First-principles data

[PBEsol+DMFT at 600 K] perovskite RhCaO3 (Pnma): smaller of the magnetic-ion shares of the valence and conduction band edge states in DMFT, taken as 0 when no gap exists or a wide band sets it = 0.0 %
[PBEsol+DMFT at 600 K] In2CrS4 (I41/amd), double counting: following, kelvin: 600: smaller of the magnetic-ion shares of the valence and conduction band edge states in DMFT, taken as 0 when no gap exists or a wide band sets it = 0.0 %
[PBEsol+DMFT at 600 K with a fixed double counting] CoRuO4 (Cmmm), double counting: fixed, kelvin: 600: smaller of the magnetic-ion shares of the valence and conduction band edge states in DMFT, taken as 0 when no gap exists or a wide band sets it = 0.0 %
[PBEsol+DMFT at 600 K] Fe2Na3N4 (P-1): smaller of the magnetic-ion shares of the valence and conduction band edge states in DMFT, taken as 0 when no gap exists or a wide band sets it = 0.0 %, mean persistent Fe moment (DMFT) = 0.6 Bohr magnetons
[PBEsol+DMFT at 600 K with a fixed double counting] CoNi2H2 (P-3m1), double counting: fixed, kelvin: 600: smaller of the magnetic-ion shares of the valence and conduction band edge states in DMFT, taken as 0 when no gap exists or a wide band sets it = 0.0 %
[PBEsol+DMFT at 600 K with a fixed double counting] Co3PdH (Pm-3m), double counting: fixed, kelvin: 600: smaller of the magnetic-ion shares of the valence and conduction band edge states in DMFT, taken as 0 when no gap exists or a wide band sets it = 0.0 %, mean persistent Co moment (DMFT) = 1.2 Bohr magnetons
[PBEsol+DMFT at 600 K] NbMnO4 (P-1), double counting: following, kelvin: 600: smaller of the magnetic-ion shares of the valence and conduction band edge states in DMFT, taken as 0 when no gap exists or a wide band sets it = 55 %
[PBEsol+DMFT at 600 K] A-site-ordered perovskite V4Cu3NaO12, double counting: following, kelvin: 600: smaller of the magnetic-ion shares of the valence and conduction band edge states in DMFT, taken as 0 when no gap exists or a wide band sets it = 0.0 %
[PBEsol+DMFT at 600 K] VRb3F5 (P4/mmm), double counting: following, kelvin: 600: smaller of the magnetic-ion shares of the valence and conduction band edge states in DMFT, taken as 0 when no gap exists or a wide band sets it = 0.0 %
[PBEsol+DMFT at 600 K] titanium(III) oxyfluoride (Pmn2_1), double counting: following, kelvin: 600: smaller of the magnetic-ion shares of the valence and conduction band edge states in DMFT, taken as 0 when no gap exists or a wide band sets it = 93 %